Calculated properties

Compound & Space group & Functional & Solar absorptance α$_s$ (opaque) [%] & Luminous transmittance of a 10 nm thick film [%] & Width of the hyperbolic frequency range [eV] & Average interband ε₂ between 800 and 2500 nm \\
\hline
La$_2$YP$_3$ & I4/mmm & r2SCAN+rVV10 & 65 & 46 & 0.00 & 9.1 \\